DFT results

## SrZn3Ga intermetallic [I4mm], -0.75% biaxial strain in the (110) plane
r2SCAN results
strain along the (110) plane normal: 0.721 %